DFT (r2SCAN) predicts that Ag2Au3In [#65] has a C11 of 139 GPa, a C12 of 91.9 GPa, a C13 of 114 GPa, a C22 of 138 GPa, a C23 of 113 GPa and a C33 of 129 GPa.
DFT (r2SCAN) gives Ga3GeSr4 [#25] a C11 of 78.1 GPa, a C12 of 15.8 GPa, a C13 of 20.0 GPa, a C22 of 55.0 GPa, a C23 of 28.4 GPa and a C33 of 49.6 GPa.